First-principles data

Task: estimate the r²SCAN+rVV10 result for CsRb3CaCr3Br6Cl6 [P1].
Answer: cell volume (Z = 1) 578.2 Å³

Task: estimate the HSE06+D3 result for orthorhombic PbSnS2 [Pmc21].
Answer: unit cell volume (8 atoms) 191.9 Å³

Q: What does LDA give for TaTiVSnS8 [P2/m]?
A: The unit cell volume (Z = 1) is 220.6 Å³.

Q: What does r²SCAN give for orthorhombic Ca2Cu10H [Amm2]?
A: The cell volume V (Z = 2) is 357.8 Å³.